Calculated properties

formula & space group & case & theory & energy of formation for net charge +1 with the electron chemical potential at the VBM [eV] & energy of formation for net charge 0 with the electron chemical potential at the VBM [eV] & energy of formation for net charge -1 with the electron chemical potential at the VBM [eV] & energy of formation for net charge -2 with the electron chemical potential at the VBM [eV] & energy of formation for net charge -3 with the electron chemical potential at the VBM [eV] \\
\hline
Ba$_{2}$MgB$_{6}$O$_{12}$ & No. 148 & boron vacancy (V$_{B}$), under the most favorable growth conditions for the defect & r²SCAN with HSE06 band edges & 1.75 & 4.09 & 6.71 & 10.11 & 15.05 \\